DFT results

formula  space group  system  theory  remark  result
InSbS4  P2/m  at 600 K  r2SCAN+rVV10  -  phonon thermal conductivity in the a direction inside one 100 nm grain 3.5 W/(m·K); κL ∥ b (within one 100 nm grain) 4.1 W/(m·K); κL ∥ c (within one 100 nm grain) 0.58 W/(m·K)
AgZn₂AlTe₄  I4̄2m  indium replacing aluminum, site fraction 1/4  r2SCAN  -  lattice parameter a 6.245 angstrom; unit cell dimension c 12.30 angstrom; average nearest-neighbor distance at the 4-coordinate dopant site 2.789 angstrom; volume change per atom 1.345 %
Mo₂SSeTe₂  Cm  2D slab, 1 ML  HSE06+D3  -  energy of cleavage 0.34 J/m^2
ErMn₁₂  I4̄m2  -  r2SCAN  -  average QTAIM atomic volume of Er 16.6 Å3; average QTAIM atomic volume of Mn 15.7 Å3
NdRuSi₂  P2₁/m  -  r2SCAN  -  CIE 1976 lightness 72; CIE 1976 a* coordinate -3; yellowness (b*) 2; CIELAB chroma 3
ZrPt₂Cu₂  C2/m  -  r2SCAN  -  mean ε2 over 800–2500 nm (interband only, no Drude term) 24
HfVO₄  P2/c  -  r2SCAN+U and HSE06  -  low-frequency dielectric constant 23.3
Cu₃MnO₆  P2₁/c  -  r2SCAN+U  -  3d-projected electron count per Cu site in the occupied bands 9.1; normalized first moment of the occupied Cu 3d projected density of states about the VBM -4.16 eV; 3d-projected electron count per Mn site in the occupied bands 4.8; normalized first moment of the occupied Mn 3d projected density of states about the VBM -4.18 eV; 2p-projected electron count per O site in the occupied bands 5.0; normalized first moment of the occupied O 2p projected density of states about the VBM -3.20 eV
Sc₃Sn₅  Fddd  -  r2SCAN  -  unscreened intraband plasma energy 2.69 eV; lowest principal unscreened plasma frequency 2.52 eV; lowest plasmon energy 14.18 eV; negative of the ratio of the real to the imaginary part of the permittivity at 633 nm 0.05; absorptance averaged over the solar spectrum in the opaque limit 41 %; visible light transmission (VLT) through a 10 nm film 21 %
Sc₁₀Sn₃Te₃  P6̄2m  -  r2SCAN  -  modulus of elasticity in shear 44.4 GPa; tensile modulus 111 GPa; Poisson's ratio (μ) 0.25; crystal density 5.35 g cm⁻³; bulk modulus B 73.6 GPa; elastic anisotropy index Aᵁ 0.15
NiAs-type beryllium selenide  -  at 4 GPa  HLE16  -  harmonic mean of the directional hole effective masses 0.422 mₑ
Zr₃CN  R3m  hafnium replacing zirconium (next to 3 N), site fraction 1/21  MACE-MPA-0 (machine-learned potential)  -  substitution energy E_sub -0.07 eV
Mn2FeO5  Cmcm  -  r2SCAN+U  -  product of resistivity and electron mean free path along the least favourable axis 737 ×10⁻¹⁶ Ω m²; current spin polarisation P 100 %
double perovskite Y₂NiRuO₆  -  -  r2SCAN+U  without LO-TO splitting  highest phonon wavenumber at q = 0 (without LO–TO splitting) 665 cm⁻¹
Ta₃FeN  Cmcm  -  r2SCAN  -  magnetization M 0.00 μ_B/atom
MgGaAlGe  Pm  -  HSE06  -  calculated band gap 0.00 eV